Calculated properties

Calculations on neptunium tribromide (P6₃/m, No. 176) (+1.6% biaxial strain parallel to (0001)) with DFT-r2SCAN yield a largest spin moment on one atom of 3.976 μB, an energy relative to the unstrained cell of 1.219 meV/atom and a mean in-plane stress, positive in tension of 0.448 GPa.

With DFT-r2SCAN, we obtain for ZrCrGe₂ (Pbam, No. 55) a magnetic moment of 0.00 μB/atom.

With DFT-HSE06, we obtain for interstitial N in amorphous GeO2 (mean over sites) (remark: this method failed its lab check; a learned potential made the glass; often metastable) a transition level above valence band (-1/-2) of 5.45 eV and a transition level below conduction band (-1/-2) of -0.22 eV.

With DFT-PBEsol, we obtain for Fe₄O₅ (Cmcm, No. 63) an isotropic shear modulus of 63.1 GPa, an isotropic Young's modulus of 170 GPa, an isotropic Poisson's ratio of 0.351, an elastic constant C11 of 306 GPa, an elastic constant C12 of 147 GPa and an elastic constant C13 of 121 GPa.

Calculations on Ba3Sc2TeO9 (P63mc) with DFT-r2SCAN yield a powder d of 0.67 pm/V, a largest d with pump and harmonic polarised alike of 0.80 pm/V and a Miller ratio of 0.026 pm/V.

With DFT (LDA), we obtain for Sc₂GeSe (R-3m, No. 166) (shear strain of +3.38% between the [0001] and [1-100] directions) (remark: without LO-TO splitting) a highest zone-center phonon of 279 cm-1.

Calculations on SrRh₂Sn₂ (I4/mmm, No. 139) with DFT-r2SCAN yield a reflectance (450 nm) of 46 %, a reflectance (550 nm) of 44 %, a reflectance (633 nm) of 47 % and a reflectance (650 nm) of 48 %.

With DFT-r2SCAN, we obtain for Ca₅ZnO₆ (C2/m, No. 12) a mean on site force constant (Ca) of 162 N/m, a mean on site force constant (Zn) of 61 N/m and a mean on site force constant (O) of 125 N/m.

With DFT-HSE06, we obtain for Rb3BiO3 (P213) a calculated band gap of 4.31 eV.

With r2SCAN+rVV10 with HSE06 band edges, we obtain for V on Cd's site in Cd2TeSe (P-4m2) (in the growth that favours it most) (remark: further charges may be stable) a formation energy with Fermi level at valence band top (charge +3) of 1.18 eV, a formation energy with Fermi level at valence band top (charge +2) of 0.55 eV, a formation energy with Fermi level at valence band top (charge +1) of 0.28 eV and a formation energy with Fermi level at valence band top (charge 0) of 1.19 eV.

Calculations on R-3c Fe2O3(01-12) on Pnma LaFeO3(110) with r2SCAN+rVV10 yield a work of separation of 1.52 J/m², a shortest distance across of 1.91 Å and an interface dipole of 1.21 eV.

Calculations on La₂Au₆In (P-3m1, No. 164) with DFT-r2SCAN yield a colour CIELAB (L*) of 82, a colour CIELAB (a*) of -3, a colour CIELAB (b*) of 7 and a colour CIELAB (C*) of 8.

With DFT-r2SCAN, we obtain for AlSiP₃ (Pnma, No. 62) (evaluated at temperature T = 600 K) a frequency below which heat is carried (50%) of 80 cm-1 and a frequency below which heat is carried (90%) of 221 cm-1.

With DFT-PBEsol, we obtain for Ge₃Si₇ (Imm2, No. 44) (ε_[010] = +1%, uniaxial) a lowest optical phonon at the zone centre (negative if imaginary) of 76.46 cm⁻¹.

Calculations on CuGa₅Se₈ (P-42m, No. 111) (evaluated at temperature T = 300 K) with DFT-r2SCAN yield a cubic forces at classical thermal displacements percent of harmonic of 18, a four phonon percent of heat carrying phonons scattering of 10 and a tunnelling percent of conductivity of 2.

With r2SCAN+rVV10, we obtain for K₂ZrSe₂S (C2/c, No. 15) an electron density of states mass of 1.6 m_e, an effective density of conduction states at 300 K of 4.9e+19 per cm³, a distance to the next conduction band of 0.90 eV, a hole mass of 1.0 m_e, a hole density of states mass of 2.0 m_e and an effective density of valence states at 300 K of 7.4e+19 per cm³.

With DFT-r2SCAN, we obtain for Si₃Ge₂Sn (I-4m2, No. 119) (at a pressure of 3 GPa) (remark: without LO-TO splitting) a highest zone-center phonon of 479 cm-1.

With r2SCAN+rVV10, we obtain for AuSiNS (Pna2₁, No. 33) a volume of 17.4 Å³/atom.

With r2SCAN+rVV10, we obtain for Pm-3m RuAl(110) on R-3m Ca2AsI(10-14) (remark: this method failed a lab check: work of separation) a work of separation of 1.69 J/m².

Calculations on Au₂AgGa (P2₁/c, No. 14) with DFT-r2SCAN yield a states at the Fermi level per eV per atom of its element (Au 5d) of 0.082, a states at the Fermi level per eV per atom of its element (Ag 4d) of 0.052, a states at the Fermi level per eV per atom of its element (Ga 4s) of 0.14 and a states at the Fermi level per eV per atom of its element (Ga 4p) of 0.34.

With DFT-r2SCAN, we obtain for CaBi₂Al₂O₇ (R32, No. 155) a mean Bader charge (Ca) of 1.68 e, a mean Bader charge (Bi) of 1.77 e, a mean Bader charge (Al) of 2.55 e and a mean Bader charge (O) of -1.48 e.

With MS0, we obtain for Ni3Co4Al (P4/mmm) a magnetic moment of 1.06 μB/atom.

With DFT-r2SCAN, we obtain for NaBaPtH₃ (P6₃/mmc, No. 194) an electron effective mass of 0.40 m_e.

With DFT-r2SCAN, we obtain for a (001)-oriented surface of Sr₄Zr₃O₁₀ (Pbca, No. 61) a surface energy of 0.78 J/m2.

Calculations on AlB2N3 (Cm) (+2% biaxial strain in the (001) plane) with r2SCAN+rVV10 yield a calculated band gap of 3.27 eV.

With SCAN+rVV10, we obtain for Bi substituting for Pb (8-fold site) in Th5Pb4 (P63/mcm) (1 in 16) (remark: doubtful: it includes the strain energy of another functional's geometry) a substitution energy of -0.36 eV.

With DFT-r2SCAN, we obtain for Bi₂O₂(SeO₄) (Ccce, No. 68) an energy above hull of 9 meV/atom, a cohesive energy of 3.77 eV/atom, a density of 7.86 g/cm³ and a formation energy with spin-orbit coupling of -0.975 eV/atom.

With r2SCAN and r2SCAN+rVV10, we obtain for pharmacolite (CaHAsO₄·2H₂O) (remark: signs depend on the cell's orientation) an electrons' part of the Pockels coefficient (r33) of -0.46 pm/V, an electrons' part of the Pockels coefficient (r13) of 0.31 pm/V, an electrons' part of the Pockels coefficient (r51) of 0.32 pm/V, an electrons' part of the Pockels coefficient (r42) of -0.22 pm/V, an electrons' part of the Pockels coefficient (r62) of 0.07 pm/V and an electrons' part of the Pockels coefficient (r31) of -0.04 pm/V.

Calculations on barium pyrovanadate (P-1, No. 2) with DFT-r2SCAN (remark: without LO-TO splitting) yield a highest zone-center phonon of 935 cm-1.

Calculations on Cu2ZnSiSe4 (I-42m) with DFT-r2SCAN yield a band centre from the valence band top (filled shells, Se 4p) of -3.98 eV.

With DFT-r2SCAN, we obtain for Ba2PdPt3As4 (P-4m2) a permittivity at 633 nm (ε1) of -4.3 and a permittivity at 633 nm (ε2) of 9.3.

Calculations on Li₂CrO₄·2H₂O (P2₁2₁2₁, No. 19) with DFT-r2SCAN yield an electrons per atom (filled shells, Cr 3d) of 3.9, a band centre from the valence band top (filled shells, Cr 3d) of -3.28 eV, an electrons per atom (filled shells, O 2p) of 4.9, a band centre from the valence band top (filled shells, O 2p) of -2.08 eV, an electrons per atom (filled shells, H 1s) of 0.4 and a band centre from the valence band top (filled shells, H 1s) of -6.24 eV.